DFT results

Compound, Space group, Functional, Remark, Magnetic moment per atom [Bohr magnetons per atom]
Ba2BiCoO6, "I4/mmm, No. 139", r²SCAN+U, -, 0.00
Y5Ir2Si, "I4/mcm, No. 140", r2SCAN, -, 0.00
PdFe8, "I4/mmm, No. 139", HISS, doubtful: the cell isn't fully relaxed, 2.78
Ag2CuNpO6, "C2/m, No. 12", r²SCAN+U, -, 0.01
Zn2InO2(BO3), "Pbam, No. 55", r2SCAN, -, 0.00
TiCo4Pt, F-43m, r2SCAN, -, 1.07
Co3Ge, Pm-3m, PBEsol, -, 0.65
SrLaFe2O6, "R32, No. 155", r²SCAN+U, -, 0.90